Calculations on yellow-phase CsSnI3 with DFT-r2SCAN yield a volume of the conventional unit cell of 910.4 Å³ and a number of atoms in the cell of 20.
With DFT-HSE06, we obtain for rhombohedral Zn2TeSe (R3m) a volume of the conventional unit cell (hexagonal axes) of 312.6 Å³ and a number of formula units Z of 3.
With OFR2, we obtain for ErPt2 Laves phase a volume of the conventional unit cell (24 atoms) of 432.2 Å³ and a volume per atom of 18.01 Å³.
With r²SCAN+rVV10, we obtain for tetragonal CsLa7As4Te2Se (I-4m2) a volume of the conventional unit cell (30 atoms) of 996.3 Å³.
With DFT-PBE, we obtain for hexagonal Mg2ScNi (P63cm) a volume of the conventional unit cell (24 atoms) of 446.4 Å³.
Calculations on triclinic Al4SeS3Cl4 (P1) with rVV10 yield a volume of the conventional unit cell (Z = 1) of 293.9 Å³ and a volume per atom of 24.49 Å³.
Calculations on orthorhombic CsVO3 (Pbcm) with r²SCAN+D3 yield a volume of the conventional unit cell (20 atoms) of 378.6 Å³.
Calculations on DyRhBi (P-62m) with DFT-r2SCAN yield a volume of the conventional unit cell (9 atoms) of 198.9 Å³ and a volume per atom of 22.10 Å³.
Calculations on monoclinic Eu3Sc2Sb3O14 (Cm) with DFT-r2SCAN yield a volume of the conventional unit cell of 574.2 Å³ and a number of formula units Z of 2.
With PBE+D3(BJ), we obtain for monoclinic InTe (C2/m) a volume of the conventional unit cell (8 atoms) of 241.9 Å³.
With DFT-PBEsol, we obtain for monoclinic Ta9SnPb2 (C2/m) a volume of the conventional unit cell (24 atoms) of 445.0 Å³.
Calculations on tetragonal CeFe2Si2 (I4/mmm) with DFT (LDA) yield a volume of the conventional unit cell of 145.3 Å³ and a number of formula units Z of 2.
Calculations on monoclinic C14H24Si2 (C2/m) with rVV10 yield a volume of the conventional unit cell of 761.9 Å³, a number of atoms in the cell of 80 and a volume per atom of 9.523 Å³.
With revTPSS, we obtain for trigonal ordered Ga0.5Al0.5As (P3m1) a volume of the conventional unit cell of 91.59 Å³ and a number of atoms in the cell of 4.
With DFT-r2SCAN, we obtain for rhombohedral Rh6Al7 (R-3m) a volume of the conventional unit cell (hexagonal axes, 39 atoms) of 544.8 Å³ and a volume per atom of 13.97 Å³.
With DFT-PBEsol, we obtain for MgHgZn8Se6Te4 (C2) a volume of the conventional unit cell of 1019 Å³, a number of atoms in the cell of 40 and a volume per atom of 25.47 Å³.